According to GFN1-xTB (tight binding), ordered Ga0.5Al0.5P (R3m) has a volume of the conventional unit cell (hexagonal axes) of 276.3 Å³ and a number of atoms in the cell of 12. According to r²SCAN, LiSiBO4 (I-4) has a cell volume (Z = 2) of 131.2 Å³.